According to SevenNet-l3i5 (machine-learned potential), RuPt₅Ag₄Cu₄ in P1, No. 1 has a cell volume V (14 atoms) of 212.2 Å³.

According to r2SCAN, CaAu₂Ge₂ in I4/mmm, No. 139 has a cell volume V (Z = 2) of 204.5 Å³ and a volume per atom of 20.45 Å³.